DFT-r2SCAN run on barium tantalum oxide (Ba13Ta16O48) (No. 225), species: H2 O2 finished: −ΔE_rxn for H2 uptake = 0.52 eV per molecule, first-step H2 uptake by mass = 0.07 %, −ΔE_rxn for O2 uptake = 9.13 eV per molecule, first-step O2 uptake by mass = 1.2 %